Simulation summary

cobalt sulfide (Co3S8) in R-3, no. 148
functional: r2SCAN meta-GGA
fractional change in magnetic moment per fractional change in volume: 2.83
bulk modulus B: 100 GPa

Y4Mg5Zr in P4/mmm
functional: r2SCAN meta-GGA
fractional change in magnetic moment per fractional change in volume: 0.51
bulk modulus B: 47.3 GPa